Task: estimate the PBEsol result for face-centered cubic Ac.
Answer: unit cell volume (4 atoms) 168.8 Å³ and volume per atom 42.20 Å³

Q: What does PBEsol give for rhombohedral KNdTe2 (R-3m, rhombohedral)?
A: The unit cell volume (hexagonal axes) is 435.6 Å³, the number of atoms in the cell is 12 and the volume per atom is 36.30 Å³.

Task: estimate the PBEsol result for ScCu2InO4 (C2/m).
Answer: unit cell volume (Z = 2) 211.1 Å³

Q: What does r²SCAN+rVV10 give for trigonal TlAlAs2O6 (P-3, trigonal)?
A: The unit cell volume is 564.0 Å³ and the number of formula units Z is 4.

Q: What does PBE+U give for tetragonal Ge2VO4 (P42/mbc, tetragonal)?
A: The unit cell volume is 393.1 Å³, the number of formula units Z is 4 and the volume per atom is 14.04 Å³.

Task: estimate the r²SCAN result for monoclinic CsNa2P11 (P21, monoclinic).
Answer: unit cell volume 770.6 Å³ and number of formula units Z 2

Q: What does PBEsol give for orthorhombic Ti3Ir2PdGaAl2 (Amm2, orthorhombic)?
A: The unit cell volume (Z = 2) is 270.0 Å³.

Q: What does r²SCAN give for Ti2Ni3Pd3 (C222)?
A: The unit cell volume is 212.0 Å³ and the number of formula units Z is 2.

Q: What does HSE06 give for Pt2CdGa (P4/mmm)?
A: The unit cell volume is 63.50 Å³ and the number of formula units Z is 1.

Task: estimate the SCAN result for trigonal MgGeTeO6 (P312, trigonal).
Answer: unit cell volume 96.61 Å³ and number of formula units Z 1

Q: What does HSE06+D3(BJ) give for trigonal HfTiSe3Te (P3m1, trigonal)?
A: The unit cell volume is 137.5 Å³ and the number of formula units Z is 1.

Task: estimate the PBEsol result for Hf2ZrSi3N8 (P1).
Answer: unit cell volume 161.4 Å³, number of atoms in the cell 14 and volume per atom 11.53 Å³